Formula; Symmetry; Functional; Result
monoclinic Y2Ag2Cd3; C2/m; PET-OMat-S (machine-learned potential); "cell volume 324.4 Å³; number of formula units Z 2"
orthorhombic UVB4; Cmmm; r2SCAN; cell volume (24 atoms) 241.0 Å³
trigonal InGaAs2; P3m1; SevenNet-l3i5+D3(BJ) (machine-learned potential); "cell volume 103.0 Å³; number of atoms in the cell 4; volume per atom 25.75 Å³"
monoclinic Bi2S2Te; Cm; rVV10; "cell volume 295.7 Å³; number of formula units Z 2; volume per atom 29.57 Å³"
triclinic K2NaYAl2V8Si14O46; P1; r²SCAN+U+rVV10; "cell volume 1327 Å³; number of formula units Z 1"
CsKAgSb; Pbcm; r²SCAN+rVV10; cell volume (16 atoms) 590.2 Å³
rhombohedral Hf3In; R3m; r2SCAN; "cell volume (hexagonal axes) 268.8 Å³; number of atoms in the cell 12"
tetragonal ScTiNi2; P4/mmm; PET-OMat-S (machine-learned potential); cell volume (Z = 1) 59.25 Å³
monoclinic Pt2TaS6; C2/m; r²SCAN+rVV10; "cell volume 360.9 Å³; number of atoms in the cell 18"
orthorhombic W2NiIr; Pmmm; r2SCAN; "cell volume 56.32 Å³; number of atoms in the cell 4"
V5Ni; Cmmm; N12; cell volume (Z = 2) 150.0 Å³
triclinic YCuMo2O8; P-1; r2SCAN; cell volume (Z = 1) 152.1 Å³
orthorhombic LaTiNO2; I212121; r2SCAN; "cell volume (Z = 4) 246.1 Å³; volume per atom 12.31 Å³"
tetragonal Na2AgAsTe4; I-4; BEEF-vdW; "cell volume 539.2 Å³; number of formula units Z 2"
cubic Ge3As4; I-43d; SevenNet-0 (machine-learned potential); cell volume (28 atoms) 641.4 Å³
monoclinic CuInZrSe3; P21/m; optB88-vdW; "cell volume 298.3 Å³; number of atoms in the cell 12"